Calculated properties

Q: What does r2SCAN meta-GGA give for NiIn2 (#70)?
A: The magnetic moment per formula unit is 0.00 μB.

Task: estimate the r2SCAN meta-GGA result for ScGa15N16 (#217).
Answer: magnetic moment per formula unit 0.00 μB

Q: What does r2SCAN+U give for TiV2O4 (#40)?
A: The magnetic moment per formula unit is 0.00 μB.

Task: estimate the r2SCAN+D4 result for Si2H5O(OH) (Cc).
Answer: magnetic moment per formula unit 0.00 μB

Q: What does HSE06 hybrid DFT give for K2I4O11 (#1)?
A: The magnetic moment per formula unit is 0.00 μB.

Q: What does r2SCAN+U give for RbMoO(PO4)Cl (#129)?
A: The magnetic moment per formula unit is 0.00 μB.

Task: estimate the r2SCAN meta-GGA result for SrSeO3 (#62).
Answer: magnetic moment per formula unit 0.00 μB

Q: What does DFT-LDA give for CaVMnP2 (#119)?
A: The magnetic moment per formula unit is 1.64 μB.

Task: estimate the r2SCAN+rVV10 result for EuAl2Se4 (#66).
Answer: magnetic moment per formula unit 7.0 μB

Q: What does r2SCAN meta-GGA give for MgTa2Ni9 (#123)?
A: The magnetic moment per formula unit is 0.00 μB.

Task: estimate the r2SCAN+rVV10 result for BeAl2SiO6 (#14).
Answer: magnetic moment per formula unit 0.00 μB

Q: What does r2SCAN+rVV10 give for RuCo3Ni (#160) (remark: another spin order may be lower)?
A: The magnetic moment per formula unit is 6.59 μB.

Task: estimate the GGA-PBE result for ZnNi2O4 (#74) (remark: other calculations of this phase find no net moment).
Answer: magnetic moment per formula unit 0.74 μB

Task: estimate the GGA-PBE result for LaCr9Si4 (#140).
Answer: magnetic moment per formula unit 0.00 μB

Q: What does HLE16 give for CdMoF6 (#148)?
A: The magnetic moment per formula unit is 2.00 μB.

Task: estimate the r2SCAN meta-GGA result for ZrVSe4 (#7) (remark: another spin order may be lower).
Answer: magnetic moment per formula unit 1.03 μB